compound & symmetry & case & functional & result & expt. \\
\hline
GeIr$_2$OsSe$_5$ & Pca2$_1$, #29 & element: Ge & a learned potential, harmonic, on a structure that the potential relaxed and DFT didn't & first phononic band gap edge ratio from a machine-learned interatomic potential (upper/lower, 1 when there is no gap) 1.08; zero-point energy from a machine-learned potential 36.9 meV atom⁻¹; vibrational entropy at 298 K by a learned potential 257.4 J/(mol K); average vibrational frequency of Ge from a machine-learning potential 220 cm⁻¹; single-axis rms vibrational amplitude of germanium at 298 K with a machine learning interatomic potential 0.060 Å & - \\
ZrNa$_2$Ge$_2$O$_7$ & P-1, #2 & - & PBEsol, quasi-harmonic to first order, at constant pressure & heat capacity at constant pressure at 300 K by PBEsol 235 J/(mol K) & - \\
AgNa$_3$Br$_4$ & Pm-3m, #221 & element: Ag, at: R & r2SCAN, harmonic & upper edge divided by lower edge of the lowest-frequency gap in the r2SCAN phonon spectrum (set to 1 without a gap) 1.11; ZPVE (r²SCAN) 19.5 meV atom⁻¹; vib. entropy (298 K, r2SCAN) 362.4 J/(mol K); C$_v$ (r2SCAN, harmonic, T = 298 K) 194.4 J/(mol K); frequency of the softest phonon at R from r2SCAN DFT (negative if the mode is unstable) 17 cm⁻¹; centroid of the Ag-projected phonon DOS calculated with r2SCAN 54 cm⁻¹ & - \\
PaCsSe$_3$ & P6$_3$/mmc, #194 & element: Cs & PBEsol, harmonic, at constant volume & harmonic C$_v$(298 K) from PBEsol 121.5 J/(mol K) & - \\
YNaSe$_2$ & R-3m, #166 & - & PET-OMAD-S (machine-learned potential) & min. optical phonon freq. at Γ (imag. as negative) 117.5 cm⁻¹; orientation-averaged linear thermal expansion coefficient α$_L$(300 K) 25.42 ×10⁻⁶ K⁻¹; linear thermal expansion coefficient perpendicular to the c axis at 300 K 8.184 ×10⁻⁶ K⁻¹; CTE ∥ c at 300 K 59.90 ×10⁻⁶ K⁻¹; heat-capacity-weighted average of the mode Grüneisen parameters at 300 K 1.790; Cp (300 K) 100.08 J/(mol K) & - \\
TcY$_2$La & Pnma, #62 & - & a learned potential, quasi-harmonic to first order, at constant pressure, on a structure that the potential relaxed and DFT didn't & constant-pressure heat capacity at 300 K from a machine-learning potential 98.4 J/(mol K) & - \\
AlB2-type ZrB$_2$ & - & - & PBE & entropy S at T = 298.15 K 36.42 J/(mol K) & standard entropy 35.9 J/(mol K) (298 K) \\
AgNi$_3$Mg$_4$Sb$_4$ & P-43m, #215 & - & PET-OMAD-S (machine-learned potential) & orientation-averaged linear thermal expansion coefficient α$_L$(300 K) 13.74 ×10⁻⁶ K⁻¹; heat-capacity-weighted average of the mode Grüneisen parameters at 300 K 1.617; Cp (300 K) 287.4 J/(mol K); entropy S at T = 298.15 K 398.2 J/(mol K) & - \\